crystal & symmetry & functional & volume of the conventional unit cell [Å³] & number of formula units Z & volume per atom [Å³] \\
\hline
Heusler Co2MnGa & Fm-3m & DFT (PBE) & 186.1 & 4 & 11.63 \\